First-principles data

## orthorhombic LaYCuSi3 (Fmmm)
DFT-r2SCAN results
ΔH_f: -0.78 eV per atom

## triclinic TlFeSbF6 (P1)
r2SCAN+U results
energy above the convex hull: 80 meV/atom
mass per unit volume: 5.36 g cm⁻³
heat of formation with spin-orbit effects included: -2.305 eV per atom

## CaZn10Al2 (Fmmm)
DFT-r2SCAN results
bulk modulus B_0: 81 GPa

## orthorhombic NH4Cu(HSeO3)2Cl (Pnma)
r2SCAN+U results
minimum H–O interatomic distance: 1.01 Å
minimum N–H interatomic distance: 1.02 Å
minimum Se–O interatomic distance: 1.70 Å
minimum Cu–O interatomic distance: 1.95 Å
minimum H–Cl interatomic distance: 2.18 Å

## orthorhombic Sc3GaO6 (Cmc21), hole transport
HSE06 + SOC results
maximum PF/τ at 300 K with a Seebeck coefficient of at least 100 μV/K in magnitude: 8.0 ×10¹⁰ W/(m K² s)

## monoclinic La2Pt2Ga (C2/c)
DFT-r2SCAN results
electronic density of states at the Fermi level N(E_F): 0.59 per eV per atom

## rhombohedral Ce2SeBr2 (R-3m)
r2SCAN+rVV10 results
μ_Ce: 1.09 Bohr magnetons

## rhombohedral Y8PtTe4S3 (R-3m)
r2SCAN+rVV10 results
CIELAB lightness: 61
CIELAB red-green coordinate a*: 9
CIE b*: 7
C* value in CIELAB color space: 11

## monoclinic KSi2P3 (C2/c)
DFT-r2SCAN results
energy above the convex hull: 0.0 meV/atom
atomisation energy per atom: 3.83 eV per atom
mass per unit volume: 2.30 g cm⁻³

## HfFe3Zn9 (C2/m)
DFT-r2SCAN results
ΔH_f: -0.04 eV per atom

## cubic TiRuTe (F-43m)
DFT-r2SCAN results
splitting of the top two valence bands: 0.00 eV

## Na2SnCl6 (P-31m)
DFT-HSE06 results
average volume per atom: 25.9 A^3/atom

## hexagonal La6NiGe2 (P-62m)
DFT-r2SCAN results
remark: metallic, and in good metals electrons carry most of the heat
B/G ratio: 2.20
speed of sound (longitudinal): 3.51 km s⁻¹
shear sound velocity: 1.87 km s⁻¹
v_m: 2.09 km s⁻¹
T_D: 204 K
κ_min: 0.43 W/(m K)

## orthorhombic CaLaPt (Cmcm)
DFT-PBEsol results
elastic Debye temperature θ_D: 167.2 K

## monoclinic LiV6O13 (C2/m)
r2SCAN+U results
transport spin polarization: 100 %

## tetragonal YMg4In2 (P42/mnm)
DFT-r2SCAN results
principal EFG component V_zz at the Y site: -1.66 ×10²¹ V/m²
asymmetry parameter η of the Y EFG tensor: 0.88
principal EFG component V_zz at the Mg site: 0.68 ×10²¹ V/m²
asymmetry parameter η of the Mg EFG tensor: 0.61
absolute value of the nuclear quadrupole coupling constant of magnesium: 3.26 MHz
highest nuclear quadrupole resonance frequency of magnesium: 0.921 MHz

## orthorhombic Mg2In2Sn3 (Cmmm)
DFT-r2SCAN results
ħω_p: 7.55 eV
RMS Fermi velocity: 11.2 ×10⁵ m/s
ρ·λ: 10.3 ×10⁻¹⁶ Ω m²
smallest principal plasma frequency: 6.42 eV
plasma frequency along the direction where it is highest: 8.33 eV
resistivity scaling figure of merit ρλ for the best axis: 8.90 ×10⁻¹⁶ Ω m²

## La4SiTe2S (P2/m)
DFT-HSE06 results
calculated band gap: 0.00 eV

## rhombohedral Y16Mg3Ir4Al (R3m)
DFT-r2SCAN results
total spin magnetization with SOC: 2.09 μB per formula unit

## tetragonal Sr2TiO3F2 (P4/nmm), oxygen-site vacancy (VO), 4f site at (0.75, 0.25, 0.29)
r2SCAN with HSE06 band edges results
remark: further charges may be stable
E_ZPL (hole capture, initial charge +1): 2.48 eV
reorganization energy for hole capture by the q = +1 defect: 1.13 eV
average vibrational quantum for hole capture by a center of charge +1: 59 meV
Huang–Rhys factor (lower bound) for hole capture in the +1 charge state: 19.1
crossing-point barrier for nonradiative multiphonon hole capture by the center in charge state +1: 0.40 eV
peak photon energy emitted if hole capture by the +1 charge state is radiative: 1.35 eV

## tetragonal TiVIn (I4mm)
AM05 results
DOS within ~0.4 eV of E_F: 1.169 states/eV per atom
spin polarization ratio near the Fermi energy: -0.83 %
maximum spin magnetic moment on a single atom: 0.806 Bohr magnetons

## orthorhombic Zr3InN (Cmcm)
DFT-r2SCAN results
r2SCAN resistivity of a square wire of width 8 nm at 300 K: 24.1 micro-ohm cm

## monoclinic V4Mn2C5 (C2/m), double counting: fixed, bands: r2scan, kelvin: 600
r2SCAN+DMFT at 600 K with a fixed double counting, paramagnetic results
paramagnetic DMFT band gap: 0.0 eV
largest instantaneous local magnetic moment along one axis from DMFT: 2.28 Bohr magnetons

## rhombohedral Y6AmO12 (R-3)
DFT-r2SCAN results
principal EFG component V_zz at the Y site: -11.2 ×10²¹ V/m²
asymmetry parameter η of the Y EFG tensor: 0.37